Simulation summary

Calculations on SrPd6Ga4 (P-6m2) with r2SCAN yield an interband ε2 (0.5 eV) of 67, an interband ε2 (0.75 eV) of 53, an interband ε2 (1 eV) of 29, an interband ε2 (1.25 eV) of 34, an interband ε2 (1.5 eV) of 25 and an interband ε2 (2 eV) of 15.
Calculations on fluorite-type SmH₂ with r2SCAN yield an interband ε2 (3 eV) of 8.3 and an interband ε2 (5 eV) of 6.0.
Calculations on MgGa₂ (P6/mmm, #191) with r2SCAN yield an interband ε2 (0.5 eV) of 85, an interband ε2 (0.75 eV) of 75, an interband ε2 (1 eV) of 46, an interband ε2 (1.25 eV) of 46, an interband ε2 (1.5 eV) of 27 and an interband ε2 (2 eV) of 19.
Calculations on Ti₄AuC₂P (P6̄m2, #187) with r2SCAN yield an interband ε2 (3 eV) of 15 and an interband ε2 (5 eV) of 12.
With r2SCAN, we obtain for MgNiPt₂ (P4/mmm, #123) an interband ε2 (0.5 eV) of 91, an interband ε2 (0.75 eV) of 86, an interband ε2 (1 eV) of 57, an interband ε2 (1.25 eV) of 50, an interband ε2 (1.5 eV) of 36 and an interband ε2 (2 eV) of 20.
Calculations on Y₂InTe₄ (Fd3̄m, #227) with r2SCAN+rVV10 yield an interband ε2 (3 eV) of 11 and an interband ε2 (5 eV) of 9.1.
With r2SCAN, we obtain for Zr₄AlSnC₂ (P6̄m2, #187) an interband ε2 (0.5 eV) of 32, an interband ε2 (0.75 eV) of 26, an interband ε2 (1 eV) of 31, an interband ε2 (1.25 eV) of 24, an interband ε2 (1.5 eV) of 21 and an interband ε2 (2 eV) of 15.
Calculations on Sr₃MgAl (Cmcm, #63) with r2SCAN yield an interband ε2 (0.5 eV) of 82, an interband ε2 (0.75 eV) of 41, an interband ε2 (1 eV) of 24, an interband ε2 (1.25 eV) of 20, an interband ε2 (1.5 eV) of 16 and an interband ε2 (2 eV) of 7.5.
With r2SCAN, we obtain for CuAg₂Au (P4mm, #99) an interband ε2 (3 eV) of 5.2 and an interband ε2 (5 eV) of 4.3.
With r2SCAN, we obtain for Sc4GeC2Sb (P-6m2) an interband ε2 (0.5 eV) of 9.2, an interband ε2 (0.75 eV) of 24, an interband ε2 (1 eV) of 11, an interband ε2 (1.25 eV) of 16, an interband ε2 (1.5 eV) of 20 and an interband ε2 (2 eV) of 16.
With r2SCAN, we obtain for Dy₂ReC₂ (Pnma, #62) an interband ε2 (0.5 eV) of 26, an interband ε2 (0.75 eV) of 21, an interband ε2 (1 eV) of 17, an interband ε2 (1.25 eV) of 15, an interband ε2 (1.5 eV) of 19 and an interband ε2 (2 eV) of 14.
Calculations on Sr₂Cu₄BiAs₃ (P4̄m2, #115) with r2SCAN yield an interband ε2 (3 eV) of 16 and an interband ε2 (5 eV) of 7.6.
Calculations on SrPdZn₂Ga (Imm2, #44) with r2SCAN yield an interband ε2 (0.5 eV) of 38, an interband ε2 (0.75 eV) of 44, an interband ε2 (1 eV) of 32, an interband ε2 (1.25 eV) of 29, an interband ε2 (1.5 eV) of 23 and an interband ε2 (2 eV) of 13.
With r2SCAN, we obtain for Hf₄GaC₂As (P6̄m2, #187) an interband ε2 (3 eV) of 12 and an interband ε2 (5 eV) of 9.6.
Calculations on ErFe₂Si₂ (I4/mmm, #139) with r2SCAN yield an interband ε2 (3 eV) of 11 and an interband ε2 (5 eV) of 8.1.
With r2SCAN, we obtain for BaRhAs₂ (Fmm2, #42) an interband ε2 (0.5 eV) of 24, an interband ε2 (0.75 eV) of 17, an interband ε2 (1 eV) of 20, an interband ε2 (1.25 eV) of 18, an interband ε2 (1.5 eV) of 11 and an interband ε2 (2 eV) of 11.
Calculations on CaLa₂YSb₄ (P2/m, #10) with r2SCAN+rVV10 yield an interband ε2 (0.5 eV) of 22, an interband ε2 (0.75 eV) of 16, an interband ε2 (1 eV) of 14, an interband ε2 (1.25 eV) of 12, an interband ε2 (1.5 eV) of 9.0 and an interband ε2 (2 eV) of 7.1.
Calculations on Ca3Ag3Zn8 (Immm) with r2SCAN yield an interband ε2 (3 eV) of 6.4 and an interband ε2 (5 eV) of 4.3.
With r2SCAN, we obtain for Sc2FePd (P4/mmm) an interband ε2 (3 eV) of 10 and an interband ε2 (5 eV) of 9.2.
With r2SCAN, we obtain for NbMn₄Zn (F4̄3m, #216) an interband ε2 (0.5 eV) of 67, an interband ε2 (0.75 eV) of 59, an interband ε2 (1 eV) of 57, an interband ε2 (1.25 eV) of 51, an interband ε2 (1.5 eV) of 44 and an interband ε2 (2 eV) of 34.
With r2SCAN+rVV10, we obtain for SmAuSb₂ (P4/nmm, #129) an interband ε2 (0.5 eV) of 23, an interband ε2 (0.75 eV) of 23, an interband ε2 (1 eV) of 19, an interband ε2 (1.25 eV) of 20, an interband ε2 (1.5 eV) of 21 and an interband ε2 (2 eV) of 24.
Calculations on Sc2Ni2Ge (C2/c) with r2SCAN yield an interband ε2 (0.5 eV) of 76, an interband ε2 (0.75 eV) of 49, an interband ε2 (1 eV) of 37, an interband ε2 (1.25 eV) of 25, an interband ε2 (1.5 eV) of 22 and an interband ε2 (2 eV) of 17.
With r2SCAN, we obtain for La2Pd2Pt4Si (I4/mmm) an interband ε2 (3 eV) of 13 and an interband ε2 (5 eV) of 8.8.
With r2SCAN, we obtain for Ba₂Pt (P4₂/mnm, #136) an interband ε2 (3 eV) of 3.9 and an interband ε2 (5 eV) of 4.2.